Computed values

CaInVF6 (P312), -0.75% uniaxial strain along [0001] by HSEsol => lowest zone-centre optic mode frequency (negative when imaginary) 53.07 cm-1